NbNi3Zn2 (P4/mmm) by r2SCAN (remark: metallic, and in good metals electrons carry most of the heat) -> K/G 2.48, longitudinal speed of sound 5.60 km/s, transverse sound velocity 2.87 km/s, average acoustic velocity 3.21 km/s, Debye temperature θD 414 K, κ_min 1.2 W m⁻¹ K⁻¹
Cu2CdSnTe4 (I-42m) by r2SCAN+rVV10 -> K/G 2.54, longitudinal speed of sound 3.60 km/s, transverse sound velocity 1.83 km/s, average acoustic velocity 2.05 km/s, Debye temperature θD 197 K, κ_min 0.42 W m⁻¹ K⁻¹
paraelectric tin hexathiohypodiphosphate by r2SCAN -> K/G 1.59, longitudinal speed of sound 3.26 km/s, transverse sound velocity 1.91 km/s, average acoustic velocity 2.12 km/s, Debye temperature θD 218 K, κ_min 0.47 W m⁻¹ K⁻¹
AgGa4Al7 (P-3m1) by r2SCAN (remark: metallic, and in good metals electrons carry most of the heat) -> K/G 3.92, longitudinal speed of sound 4.76 km/s, transverse sound velocity 2.08 km/s, average acoustic velocity 2.35 km/s, Debye temperature θD 275 K, κ_min 0.77 W m⁻¹ K⁻¹
Mg2ZrZn (P4mm) by r2SCAN (remark: metallic, and in good metals electrons carry most of the heat) -> K/G 1.50, longitudinal speed of sound 5.22 km/s, transverse sound velocity 3.11 km/s, average acoustic velocity 3.44 km/s, Debye temperature θD 377 K, κ_min 0.86 W m⁻¹ K⁻¹
Mn2Pd9In (P4/mmm) by r2SCAN (remark: metallic, and in good metals electrons carry most of the heat) -> K/G 3.15, longitudinal speed of sound 4.62 km/s, transverse sound velocity 2.18 km/s, average acoustic velocity 2.46 km/s, Debye temperature θD 295 K, κ_min 0.81 W m⁻¹ K⁻¹
Fe2IrZn (P4/mmm) by r2SCAN (remark: metallic, and in good metals electrons carry most of the heat) -> K/G 2.59, longitudinal speed of sound 5.00 km/s, transverse sound velocity 2.52 km/s, average acoustic velocity 2.83 km/s, Debye temperature θD 358 K, κ_min 1.0 W m⁻¹ K⁻¹
ordered ScSe0.5S0.5 (R3m) by r2SCAN (remark: metallic, and in good metals electrons carry most of the heat) -> K/G 1.57, longitudinal speed of sound 6.40 km/s, transverse sound velocity 3.76 km/s, average acoustic velocity 4.16 km/s, Debye temperature θD 464 K, κ_min 1.1 W m⁻¹ K⁻¹
CaNi4O8 (R-3m) by r2SCAN+U -> K/G 1.81, longitudinal speed of sound 6.56 km/s, transverse sound velocity 3.70 km/s, average acoustic velocity 4.12 km/s, Debye temperature θD 537 K, κ_min 1.5 W m⁻¹ K⁻¹
bismuth iron oxide (R3m) by r2SCAN+U -> K/G 3.07, longitudinal speed of sound 4.30 km/s, transverse sound velocity 2.05 km/s, average acoustic velocity 2.30 km/s, Debye temperature θD 292 K, κ_min 0.85 W m⁻¹ K⁻¹
AgSc5S8 (F-43m) by r2SCAN -> K/G 3.26, longitudinal speed of sound 5.82 km/s, transverse sound velocity 2.71 km/s, average acoustic velocity 3.06 km/s, Debye temperature θD 324 K, κ_min 0.80 W m⁻¹ K⁻¹
GaTiSe3 (Pnma) by r2SCAN+rVV10 -> K/G 1.99, longitudinal speed of sound 3.40 km/s, transverse sound velocity 1.86 km/s, average acoustic velocity 2.08 km/s, Debye temperature θD 214 K, κ_min 0.47 W m⁻¹ K⁻¹
SrTa2Ir2 (I4/mmm) by r2SCAN (remark: metallic, and in good metals electrons carry most of the heat) -> K/G 2.34, longitudinal speed of sound 4.14 km/s, transverse sound velocity 2.16 km/s, average acoustic velocity 2.42 km/s, Debye temperature θD 259 K, κ_min 0.61 W m⁻¹ K⁻¹
Zr2Rh3Pt3 (Pmmm) by r2SCAN (remark: metallic, and in good metals electrons carry most of the heat) -> K/G 1.95, longitudinal speed of sound 5.30 km/s, transverse sound velocity 2.93 km/s, average acoustic velocity 3.26 km/s, Debye temperature θD 388 K, κ_min 0.99 W m⁻¹ K⁻¹
Ba2CaIn2As4 (C2/m) by r2SCAN+rVV10 -> K/G 1.77, longitudinal speed of sound 3.77 km/s, transverse sound velocity 2.14 km/s, average acoustic velocity 2.38 km/s, Debye temperature θD 231 K, κ_min 0.48 W m⁻¹ K⁻¹
SrSc4O6 (Cmcm) by r2SCAN (remark: metallic, and in good metals electrons carry most of the heat) -> K/G 1.84, longitudinal speed of sound 7.76 km/s, transverse sound velocity 4.35 km/s, average acoustic velocity 4.84 km/s, Debye temperature θD 629 K, κ_min 1.7 W m⁻¹ K⁻¹